First-principles data

The (010) surface plane of Na₄AuTl [Fmmm, No. 69] (terminated by a half-occupied layer of Na₂Tl₂ over 3 Na) was studied in r2SCAN meta-GGA, where its electron work function equals 2.8 eV.
The (001) surface plane of FeCo₃Ge [Cmcm, No. 63] (slab thickness = 5.9 Å) was studied in r2SCAN meta-GGA, where its electron work function equals 4.7 eV.
Within r2SCAN meta-GGA, the (101̄1) surface plane of Hf₂VFe₃ [R3̄m, No. 166] (terminated by Hf over Fe) is found to have an electron work function of 3.8 eV.
The (110) surface plane of Ba₃Zn₄Ge₂ [C2/m, No. 12] (slab thickness = 8.2 Å) was studied in HISS, where its electron work function equals 3.1 eV.
The (0001) surface of Th4Os2I3 [P-3m1] was studied in r²SCAN+rVV10, where its electron work function equals 4.5 eV.
The (100) surface plane of Ni₃Sn₄ [C2/m, No. 12] (terminated by Sn over Ni) was studied in r2SCAN meta-GGA, where its electron work function equals 4.3 eV.
The (101) surface of ScMnFe [Imma] (ending in half a plane of Mn over Sc) was studied in r2SCAN meta-GGA, where its electron work function equals 3.0 eV.
Within WC, the (112̄0) surface plane of ScIn₂AlN₄ [R3m, No. 160] (slab thickness = 6.3 Å) is found to have an electron work function of 4.4 eV.
Within r2SCAN meta-GGA, the (213̄0) surface plane of NiAs-type PtSb [P6₃/mmc, No. 194] is found to have an electron work function of 4.7 eV.
The (100) surface plane of Hf₅In₂ [C2/m, No. 12] (slab thickness = 18.9 Å) was studied in HSE12s, where its electron work function equals 3.6 eV.
The (001) surface of DyIr2Si2 [I4/mmm] was studied in r2SCAN meta-GGA, where its electron work function equals 2.9 eV.
The (100) surface plane of HfAg [P4/nmm, No. 129] (terminated by HfAg over HfAg) was studied in r2SCAN meta-GGA, where its electron work function equals 3.5 eV.
Within r2SCAN meta-GGA, the (101) surface plane of Pd₅CdP [P4/mmm, No. 123] (terminated by a half-occupied layer of Pd over Pd and Pd) is found to have an electron work function of 4.5 eV.
The (511) surface plane of Tb₅Ag₂Sb [Fmmm, No. 69] was studied in r²SCAN+rVV10, where its electron work function equals 3.5 eV.
Within DFT-LDA, a sheet of SnAsSe3 [R3m] (1 layer) (remark: doubtful) is found to have an electron work function of 5.1 eV.
Within DFT (PBEsol), a slab model of the (001) surface of WCr (about 12 Å thick, with tantalum in place of the outermost tungsten) is found to have an electron work function of 4.4 eV.
Within r2SCAN meta-GGA, the (100) surface plane of Na₁₄LiBa₁₄N₆ [Fm3̄m, No. 225] (terminated by Ba over N) is found to have an electron work function of 2.4 eV.
Within r2SCAN meta-GGA, the (202̄1) surface plane of ScCo₃Al₆Si₂ [P6/mmm, No. 191] is found to have an electron work function of 4.3 eV.
Within r2SCAN meta-GGA, the (001) surface plane of Ti₂Ag [I4/mmm, No. 139] (terminated by Ti over Ti) is found to have an electron work function of 4.0 eV.
The (112) surface plane of TiW₇ [P4/mmm, No. 123] was studied in r2SCAN meta-GGA, where its electron work function equals 4.8 eV.
The (121) surface plane of Ti₅Rh₆Al [Immm, No. 71] was studied in DFT-LDA, where its electron work function equals 4.3 eV.
Within r2SCAN meta-GGA, the (101̄) surface plane of double perovskite Sr₂CaReO₆ (terminated by O over O and O) is found to have an electron work function of 3.8 eV.